DFT results

ruarsite (RuAsS) (space group P21/c) was studied in a search for surface states (r2SCAN) (remark: may differ on a face or cut of like energy), where its theoretical extension of empty surface states into the gap from the conduction band edge equals 0.18 eV, its theoretical band gap narrowing due to occupied surface states equals 0.50 eV and its theoretical energy range of the band gap covered by surface states equals 0.68 eV.